Calculated properties

CoNi3Si2 (P-3m1) by PBE → conventional cell volume (Z = 1) 65.38 Å³
Y2(O2)3 (R-3c) by r²SCAN+rVV10 → conventional cell volume (hexagonal axes, Z = 6) 545.8 Å³, volume per atom 11.37 Å³
K2Si4O9 (P63/m) by AM05 → conventional cell volume (Z = 2) 367.5 Å³
CuHgS4 (P-4) by r²SCAN+rVV10 → conventional cell volume 122.8 Å³, number of formula units Z 1
Cs3Tl2In (I4/mmm) by PBE → conventional cell volume 1454 Å³, number of atoms in the cell 24
La4N2O3 (C2/m) by PET-OMat-S+D3(BJ) (machine-learned potential) → conventional cell volume 341.7 Å³, number of formula units Z 2
CaMgSi (P63mc) by PET-OMAD-S (machine-learned potential) → conventional cell volume (6 atoms) 133.2 Å³
Y3Au7Ga4 (C2/m) by r2SCAN → conventional cell volume (Z = 2) 543.5 Å³, volume per atom 19.41 Å³
NaLiO4 (P2/m) by PBEsol → conventional cell volume 64.66 Å³, number of atoms in the cell 6
Hf2PdTe3Se3 (R3) by r²SCAN+rVV10 → conventional cell volume (hexagonal axes, 27 atoms) 728.7 Å³, volume per atom 26.99 Å³
BaMgIn3 (I-4m2) by PET-OMAD-S (machine-learned potential) → conventional cell volume (10 atoms) 285.5 Å³
Na4AlGaF10 (C2/m) by SevenNet-0+D3(BJ) (machine-learned potential) → conventional cell volume 409.9 Å³, number of formula units Z 2, volume per atom 12.81 Å³
RbDy2Ag3Te5 (Cmcm) by r²SCAN+rVV10 → conventional cell volume (Z = 4) 1321 Å³
dolomite calcium magnesium carbonate (R-3) by r2SCAN → conventional cell volume (hexagonal axes) 319.2 Å³, number of formula units Z 3, volume per atom 10.64 Å³
Sb3Te2 (R-3m) by PBEsol → conventional cell volume (hexagonal axes) 454.9 Å³, number of formula units Z 3
Rb2CuVS4 (Fddd) by PBE → conventional cell volume 1790 Å³, number of atoms in the cell 64
chromium(III) sulfide (Cr2S3) (P2_1/m) by r2SCAN → conventional cell volume (Z = 2) 175.4 Å³
Hf4Mn2Fe5Co (C2/m) by r2SCAN (remark: doubtful) → conventional cell volume 351.5 Å³, number of atoms in the cell 24
IrTeI (F-43m) by r²SCAN+D4 → conventional cell volume (48 atoms) 1419 Å³, volume per atom 29.57 Å³
KHgSe (C2/m) by MACE-MPA-0 (machine-learned potential) → conventional cell volume (Z = 4) 384.5 Å³
Cd2ScTaO6 (P21/c) by r2SCAN → conventional cell volume 239.2 Å³, number of formula units Z 2
CsZnSb2 (P4/nmm) by r²SCAN+rVV10 → conventional cell volume 270.0 Å³, number of atoms in the cell 8
orthorhombic Sb2Se3 (Pnma) by rVV10 → conventional cell volume (Z = 4) 577.0 Å³
Eu2SeF2 (P-3m1) by r²SCAN+rVV10 → conventional cell volume 104.0 Å³, number of formula units Z 1
K4Na2AsBi (P-6m2) by PBEsol → conventional cell volume 282.4 Å³, number of atoms in the cell 8
ZrAuIn2 (P4/mmm) by SOGGA → conventional cell volume 79.29 Å³, number of atoms in the cell 4
IrCu2Al4 (Cmmm) by HSE06 → conventional cell volume 202.3 Å³, number of atoms in the cell 14, volume per atom 14.45 Å³
La4Pd3Te8 (P-4m2) by r²SCAN+rVV10 → conventional cell volume 406.2 Å³, number of formula units Z 1
Hf2ZrC2N (I4mm) by PET-OMAD-S (machine-learned potential) → conventional cell volume (Z = 2) 145.2 Å³
Sc2GaO (P63/mmc) by r2SCAN → conventional cell volume (8 atoms) 122.4 Å³, volume per atom 15.30 Å³
SbGa2Al3N6 (Cm) by PBEsol (remark: doubtful: the cells may differ in a second way, such as a distortion that only some of them made, so their differences needn't come from the stated change) → conventional cell volume (24 atoms) 286.4 Å³
Cs2NiBr6 (Fm-3m) by PBE → conventional cell volume (36 atoms) 1301 Å³